First-principles data

formula; space group; case; theory; first-shell V bond distance (max.) [angstrom]; ε_⊥ (normal to the (010) plane) [%]
VCo5Ga6; Immm; +3% biaxial strain in the (010) plane; DFT-PBEsol; 2.903; -3.739